We ran r2SCAN on rhombohedral Y2Co15Al2 in R-3m, no. 166 and found that its ⟨q_Bader⟩(Y) is 1.68 e, its ⟨q_Bader⟩(Co) is -0.43 e and its ⟨q_Bader⟩(Al) is 1.57 e.
We ran PET-MAD-S 1.6 (machine-learned potential) on monoclinic Fr2Li3Cl5 in C2/m, no. 12 and found that its Voigt–Reuss–Hill shear modulus is 9.58 GPa, its Young's modulus E in the Hill approximation is 24.40 GPa, its Voigt-Reuss-Hill Poisson ratio ν_VRH is 0.274, its longitudinal wave velocity of the polycrystalline aggregate is 2.832 km s⁻¹, its aggregate shear-wave velocity VS is 1.580 km s⁻¹ and its Debye characteristic temperature from elastic data is 172.7 K.
When ZrTe5 in Cm is calculated with HSE06, the calculated band gap energy Eg of the free-standing monolayer is 0.77 eV.
When orthorhombic Sc7GeS5 in Cmcm, no. 63 is calculated with r2SCAN, the Sc 3d projected DOS at the Fermi level (states/eV per Sc atom) is 0.96, the Ge 4s projected DOS at the Fermi level (states/eV per Ge atom) is 0.010, the Ge 4p projected DOS at the Fermi level (states/eV per Ge atom) is 0.087 and the S 3p projected DOS at the Fermi level (states/eV per S atom) is 0.058.
When orthorhombic Y5Mg8Cu5 in Pmma, no. 51 is calculated with r2SCAN, the ⟨q_Bader⟩(Y) is 1.48 e, the ⟨q_Bader⟩(Mg) is 0.86 e and the ⟨q_Bader⟩(Cu) is -2.86 e.
When holes in Cu2ZnO4 in I41/amd is calculated with r2SCAN+SOC (remark: The undoped crystal's own electrons and holes change the coefficient by 10 μV/K or more up to 10¹⁹ per cm³ at 600 K and up to 10²⁰ at 900 K, and the second set's often at heavier doping and lower temperature too. Those values, of which some even have their sign reversed, hang on the gap, and on giving electrons and holes the same relaxation time. r2SCAN usually makes a gap too narrow. HSE06 gives these bands a gap of 2.26 eV), the S at carrier concentration 1e+18 cm⁻³ and T = 900 K is -179 μV K⁻¹, the S at carrier concentration 1e+19 cm⁻³ and T = 900 K is -130 μV K⁻¹, the S at carrier concentration 1e+20 cm⁻³ and T = 900 K is 262 μV K⁻¹ and the S at carrier concentration 1e+21 cm⁻³ and T = 900 K is 290 μV K⁻¹.
We ran HISS on substitutional Ru on the vanadium site in C15 TaV2 in Fd-3m, no. 227 (1/16 substitution) and found that its electronic density of states near the Fermi level (within about 0.4 eV) is 0.725 states/eV per atom.
When monoclinic Ca2Zr3O8 in C2/m, no. 12 is calculated with r2SCAN, the elastic shear modulus is 52 GPa and the Young's modulus E is 136 GPa.
We ran r2SCAN on KNa4GaO4 in Pbca and found that its K 3p PDOS per atom integrated over occupied states is 6.0, its VBM-referenced center of mass of the occupied K 3p partial DOS is -12.43 eV, its Ga 4s PDOS per atom integrated over occupied states is 0.7, its VBM-referenced center of mass of the occupied Ga 4s partial DOS is -7.29 eV, its Ga 4p PDOS per atom integrated over occupied states is 0.9 and its VBM-referenced center of mass of the occupied Ga 4p partial DOS is -2.00 eV.
When Y2Zr3Si4 in P21/c is calculated with r2SCAN, the electric field gradient Vzz at Y is 4.16 ×10²¹ V/m² and the asymmetry parameter η of the Y EFG tensor is 0.50.
We ran r2SCAN on orthorhombic Ti3ZnO in Cmcm, no. 63 and found that its closest Ti–O contact distance is 2.07 Å and its closest Ti–Zn contact distance is 2.66 Å.
We ran r2SCAN on Ca2MgZn in P4/mmm and found that its electronic DOS at the Fermi energy is 0.69 per eV per atom.
When the orthorhombic PbHfO3(011) surface in Pbam, no. 55 is calculated with r2SCAN, the E_surf is 1.09 J/m2.
When monolayer WS2 on Td-WTe2 is calculated with r2SCAN+rVV10 with HSE06 band edges (remark: this method failed a lab check: a barrier's change between two contacts, against spectra), the electron Schottky barrier is 0.852 eV and the hole Schottky barrier is 1.214 eV.
We ran r2SCAN+rVV10 on CuGaSe2 (110) (I-42d) covered by RbIO3 (11-20) (R3m), coincidence cell 2 and found that its W_sep is 0.501 J/m2, its shortest interatomic distance across the interface is 1.96 Å and its interfacial dipole is -1.15 eV.
We ran r2SCAN on the tetragonal LuPb2(101) surface in I4/mmm, no. 139 (film 3.6 angstroms in thickness) and found that its E_surf is 0.61 J/m2.
When tetragonal Ti4IrZn in P4/mmm, no. 123 is calculated with r2SCAN (remark: metallic, and in good metals electrons carry most of the heat), the B/G ratio is 1.89, the vl is 5.70 km s⁻¹, the shear-wave speed cs is 3.18 km s⁻¹, the average acoustic velocity is 3.54 km s⁻¹, the Debye characteristic temperature is 421 K and the minimum lattice thermal conductivity κ_min is 1.1 W/(m·K).
When trigonal CdHg5S4Te2 in P3m1, no. 156 is calculated with PBEsol, the formation energy from the elements is -0.22 eV per atom.
When tetragonal BaSrBiF2 in I4mm, no. 107 is calculated with PBEsol, the lattice parameter a is 4.132 Å and the lattice constant c is 14.82 Å.
We ran HSE06+SOC on hexagonal Sr2CuZn2P3 in P63/mmc, no. 194 and found that its number density of carriers of each sign without doping at 600 K is 2.8e+16 per cm³ and its number density of carriers of each sign without doping at 900 K is 7.8e+17 per cm³.
When tetragonal Ag2HgSiSe4 in I-42m, no. 121 is calculated with PBEsol, the cell volume per atom is 25.1 Å3/atom.
We ran r2SCAN+rVV10 on orthorhombic BaPdBiSb in Cmcm, no. 63 and found that its volume-normalized absorption cross section of a small nanosphere in water (400–700 nm) is 23 μm²/μm³ and its volume-normalized absorption cross section of a small nanosphere in water (700–1350 nm) is 7.2 μm²/μm³.
When hexagonal SrLaPd2Sb2 in P63/mmc, no. 194 is calculated with r2SCAN+rVV10, the mean imaginary part of the interband dielectric function from 800 to 2500 nm is 14.
We ran r2SCAN on Ge2SnSiC6 in Cm and found that its ρ is 5.510 g cm⁻³, its nearest-neighbor distance averaged over all atoms is 1.757 Å, its lattice parameter a is 17.18 Å, its b-axis lattice constant is 2.833 Å, its lattice constant c is 4.650 Å and its interaxial angle β in the conventional cell is 104.0 deg.
When monoclinic YAlSe3 in Cm, no. 8 is calculated with r2SCAN+rVV10, the effective hole mass parallel to b is 0.50 m_e, the effective mass of holes at 14° to the a-axis is 3.0 m_e and the hole effective mass mh* at 14° from the (001) normal is 6.9 m_e.
When orthorhombic Ba3ZnAl4 in Pmmn, no. 59 is calculated with r2SCAN, the spectral reflectance R(λ) at 450 nm is 49 %, the spectral reflectance R(λ) at 550 nm is 52 %, the spectral reflectance R(λ) at 633 nm is 51 % and the spectral reflectance R(λ) at 650 nm is 52 %.
When monoclinic CsTlMnBr4 in P21/m, no. 11 is calculated with r2SCAN+U+rVV10, the net spin moment is 0.00 μB/atom.
When trigonal Ti2Te3 in P-31c, no. 163 is calculated with r2SCAN+rVV10, the Ti 3d projected DOS at the Fermi level (states/eV per Ti atom) is 0.96, the Te 5s projected DOS at the Fermi level (states/eV per Te atom) is 0.004 and the Te 5p projected DOS at the Fermi level (states/eV per Te atom) is 0.086.
When monoclinic Ag2Ga2SeS3 in C2, no. 5 is calculated with r2SCAN+rVV10, the K0 is 67 GPa.
When tetragonal EuPd2Si2 in I4/mmm, no. 139 is calculated with B3LYP (remark: in its own antiferromagnetic order), the net spin moment is 0.00 μB/atom.
We ran r2SCAN+U on Al4Cr2O9 in P-3c1 (at 300 K) and found that its a-axis lattice thermal conductivity is 28 W/(m·K), its LTC along the b-axis is 28 W/(m·K) and its lattice part of the thermal conductivity along c is 28 W/(m·K).
When monoclinic ZrSe3 in P21/m, no. 11 is calculated with LAK, the formation energy from the elements is -1.17 eV per atom.